crystal  symmetry  method  remark  result
Al₈Ru₃FeTi₄  P4̄3m  DFT-HSE06  -  conventional cell volume 222.1 Å³; number of atoms in the cell 16
perovskite gadolinium orthogallate  -  PBE0  -  cell volume V (Z = 4) 224.4 Å³
ZnCdS₂  I4̄2d  DFT (LDA)  -  conventional cell volume 336.9 Å³; number of atoms in the cell 16; volume per atom 21.05 Å³
BNbO4  F-43m  DFT-PBEsol  -  volume of the unit cell (Z = 4) 438.4 Å³; volume per atom 18.27 Å³
VCu₂S₄  P4̄2m  rVV10  -  volume of the unit cell 147.3 Å³; number of atoms in the cell 7
Nb2WMo  Pmm2  WC  -  unit cell volume 132.3 Å³; number of formula units Z 2
PtLaP  P6̄m2  r2SCAN+SOC  -  conventional cell volume 63.56 Å³; number of formula units Z 1
PtIrBaO₆  P312  DFT-r2SCAN  -  unit cell volume (9 atoms) 138.8 Å³
α-Sb₅O₇I  -  optB88-vdW  -  cell volume 1012 Å³; number of formula units Z 4; volume per atom 19.47 Å³
Bi₂Sr₂S₇  Imma  DFT-PBEsol  -  cell volume (Z = 4) 1130 Å³
FeZn13  C2/m  PW91  -  unit cell volume (28 atoms) 389.9 Å³
BiBa₂Sb₃O₈  Cm  rev-vdW-DF2  -  cell volume V (Z = 2) 571.9 Å³
carbon ditelluride  Cmce  DFT (LDA)  doubtful: it relaxed to a cell whose proportions differ from the given one's by over 8%  unit cell volume (12 atoms) 316.5 Å³
Nb2O5  Pmm2  PET-OMat-S (machine-learned potential)  -  conventional cell volume 182.6 Å³; number of formula units Z 2
Ta₅Hf₃N₈  Pmm2  DFT-PBEsol  -  unit cell volume (Z = 1) 172.2 Å³
Mg₄Sr₃ON₄  C2/m  DFT-r2SCAN  -  volume of the unit cell (Z = 4) 717.6 Å³
Mn₂SeTe  P3m1  DFT-HSE06  not the ground state  volume of the conventional unit cell 118.4 Å³; number of atoms in the cell 4
Ba2Au4GaGe3  P-4m2  DFT-PBEsol  -  cell volume (Z = 1) 219.9 Å³; volume per atom 21.99 Å³
SnSrGe  P6̄m2  PET-OMat-S (machine-learned potential)  -  volume of the conventional unit cell (Z = 1) 91.52 Å³
YRu2GeSi  I4mm  optB86b-vdW  -  unit-cell volume (10 atoms) 171.2 Å³
BiSbTe₃  C2/m  rev-vdW-DF2  -  unit-cell volume 664.1 Å³; number of formula units Z 4; volume per atom 33.20 Å³
Cd₂Pb₂SSe₃  Pm  DFT-HSE06  -  conventional cell volume 203.1 Å³; number of formula units Z 1
anatase-type zirconium(IV) oxide  -  r2SCAN+U  -  unit cell volume 172.3 Å³; number of atoms in the cell 12; volume per atom 14.36 Å³
W₃Si₄  I4/mmm  DFT-r2SCAN  -  unit-cell volume 192.4 Å³; number of formula units Z 2
Al₈Fe₃Mg₉Si₁₂O₄₈  C2  r2SCAN+U  -  conventional cell volume (Z = 2) 1509 Å³
LaPd2Zn2  I4/mmm  DFT-r2SCAN  -  unit cell volume (Z = 2) 194.5 Å³; volume per atom 19.45 Å³
Nb₄V  C2/m  DFT-PBEsol  -  unit-cell volume 166.5 Å³; number of atoms in the cell 10
PdBaNaH₃  P6₃/mmc  DFT-PBEsol  -  unit-cell volume 188.3 Å³; number of formula units Z 2
RuHfCa₂O₆  C2/m  DFT-PBE  -  unit-cell volume 248.5 Å³; number of formula units Z 2
HfZrCo2As2  P-4m2  DFT-PBEsol  -  unit-cell volume 95.27 Å³; number of atoms in the cell 6
GaInCs₂Br₆  Fm3̄m  DFT-r2SCAN  -  unit-cell volume 1421 Å³; number of formula units Z 4
Li2TaNbO6  R3  MACE-MPA-0 (machine-learned potential)  -  unit cell volume (hexagonal axes) 329.3 Å³; number of formula units Z 3